Simulation summary

EAM (force field) run on Mg₅Au (#155) finished: unit cell volume (hexagonal axes) = 382.7 Å³, number of atoms in the cell = 18
PET-MAD-S 1.6 (machine-learned potential) run on Ge2BiSbTe5 (Cm) finished: unit cell volume (Z = 2) = 588.4 Å³, volume per atom = 32.69 Å³